## CdZnTe₂ (space group I4̄2d), F_Te center
HSE06 results
ε(1+/1-) − Ev: 1.28 eV
Ec − ε(1+/1-): 0.60 eV